Calculations on LaCoAl4Si2 (P4/mmm, #123) with DFT (r2SCAN) yield a NN Si–Si separation of 2.33 Å, a closest Co–Al contact distance of 2.44 Å and a closest La–Si contact distance of 3.16 Å.

With DFT (r2SCAN), we obtain for Zr2Pd2InSb (I-42d, #122) a high-frequency dielectric constant of 19.7, an ionic dielectric constant ε_ion of 4.14, a refractive index (RI) of 4.44, a linear birefringence of 0.013, a sub-gap reflectivity R of 0.399 and an electronic polarisability of 26.5 Å³ per formula unit.

With r²SCAN+rVV10, we obtain for ZnN4H8Cl2 (C2/m, #12) a m_h at 5° to the (001) plane normal of 1.2 m_e, a valence-band hole effective mass at an angle of 5° to a of 3.8 m_e and a hole mass along the b-axis of 5.2 m_e.

With DFT (r2SCAN), we obtain for BeP2 (P4_12_12, #92) (at a temperature of 300 K) a lattice contribution to the thermal conductivity parallel to a of 67 W/m-K, a lattice thermal conductivity along [010] of 67 W/m-K and a lattice part of the thermal conductivity along c of 47 W/m-K.

Calculations on the O_P defect in Zn2GeSiP4 (I-4, #82) with r²SCAN with HSE06 band edges yield a (1+/0) level relative to the valence band maximum of 0.88 eV, a (1+/0) level's depth below the conduction band minimum of 1.01 eV, a (0/1−) level relative to the valence band maximum of 0.99 eV and a (0/1−) level's depth below the conduction band minimum of 0.90 eV.

Calculations on Ba3(BO3)As (P6_3/mmc, #194) with DFT (r2SCAN) yield a single-crystal elastic constant C11 of 112 GPa, a single-crystal elastic constant C12 of 37.4 GPa, a single-crystal elastic constant C13 of 26.3 GPa, a single-crystal elastic constant C33 of 60.5 GPa and a single-crystal elastic constant C44 of 25.1 GPa.

Calculations on a disordered solid solution of CdZnS (50% Cd) (P6_3mc, #186) with r²SCAN+rVV10 yield an atomic volume of 22.0 Å³/atom.

With optB88-vdW, we obtain for beta-O (R-3m, #166) (P = 0.5 GPa) an atomic volume of 13.6 Å³/atom.